* β-Si₃N₄, (P_Si + Ti_Si) complex: PBE0 (remark: some electrons of P_Si–Ti_Si(-3) may be the host's own) transition level above valence band (-2/-3) 5.88 eV
* InSbSe (Pm, no. 6), F_Se defect, site 1b at 0.08 0.5 0.81: hybrid DFT (HSE06) transition level above valence band (+1/-1) 0.98 eV, transition level below conduction band (+1/-1) 0.38 eV